Simulation summary

Formula, Symmetry, Theory, Result
HgCdIn2I4, C2/m, r2SCAN+rVV10, volume of the conventional unit cell 553.8 Å³; number of formula units Z 2; volume per atom 34.61 Å³
NiCs6Si2S8, P-1, r2SCAN+rVV10, volume of the conventional unit cell 556.2 Å³; number of atoms in the cell 17
SrAuBi intermetallic, I4_1md, PET-MAD-S 1.6 (machine-learned potential), volume of the conventional unit cell (12 atoms) 370.8 Å³; volume per atom 30.90 Å³
Cu4Al, I4/m, EAM (force field), volume of the conventional unit cell 128.9 Å³; number of atoms in the cell 10
ordered HgS0.75Se0.25, P3m1, Stillinger-Weber (force field), volume of the conventional unit cell (8 atoms) 206.6 Å³
Hf3ZrN, Pm-3m, MACE-MPA-0 (machine-learned potential), volume of the conventional unit cell 91.09 Å³; number of formula units Z 1; volume per atom 18.22 Å³
lithium zirconium iridium silicide (LiZrIrSi), F-43m, PBEsol, volume of the conventional unit cell (16 atoms) 232.8 Å³; volume per atom 14.55 Å³
ZrFeRu4 intermetallic, F-43m, PBEsol, volume of the conventional unit cell 364.7 Å³; number of formula units Z 4
Mg2AgAl intermetallic, Cmcm, r2SCAN, volume of the conventional unit cell 302.4 Å³; number of formula units Z 4
zinc-blende SiGe, F-43m, r2SCAN, volume of the conventional unit cell 170.5 Å³; number of atoms in the cell 8; volume per atom 21.31 Å³
Zr3TiN4, C2/m, r2SCAN, volume of the conventional unit cell 183.5 Å³; number of atoms in the cell 16
WRuO4N, P-42_1m, r2SCAN+rVV10, volume of the conventional unit cell 618.8 Å³; number of formula units Z 8; volume per atom 11.05 Å³
V2Fe intermetallic, Fmmm, PBEsol, volume of the conventional unit cell (12 atoms) 143.0 Å³
Mn4Al3Zn, I4/mmm, PBEsol, volume of the conventional unit cell (Z = 2) 203.9 Å³
BaHfO2, R3m, PBEsol, "volume of the conventional unit cell (hexagonal axes, 12 atoms) 236.1 Å³; volume per atom 19.67 Å³"
VSn intermetallic, P2_13, BEEF-vdW, volume of the conventional unit cell (8 atoms) 145.0 Å³
wurtzite BAs, P6_3mc, PBE, volume of the conventional unit cell (Z = 2) 55.79 Å³
ordered Na0.75Li0.25I, Pm-3m, SevenNet-0 (machine-learned potential), volume of the conventional unit cell 263.6 Å³; number of atoms in the cell 8; volume per atom 32.95 Å³
Sn3Ge4C, R3m, PBEsol, "volume of the conventional unit cell (hexagonal axes, Z = 3) 565.4 Å³"
scandium palladium copper germanide (ScPdCuGe2), I-4m2, HSE06, volume of the conventional unit cell (Z = 2) 164.9 Å³
Ga2InAsSb2, P3m1, PBEsol, volume of the conventional unit cell (6 atoms) 170.7 Å³; volume per atom 28.45 Å³
NbSi, Cmmm, WC, volume of the conventional unit cell 62.36 Å³; number of atoms in the cell 4; volume per atom 15.59 Å³
Ta3W2Nb intermetallic, P4/mmm, rev-vdW-DF2, volume of the conventional unit cell 102.8 Å³; number of formula units Z 1
scandium yttrium aluminum oxide (Sc2YAlO6), R-3, SevenNet-0 (machine-learned potential), "volume of the conventional unit cell (hexagonal axes, 30 atoms) 362.6 Å³"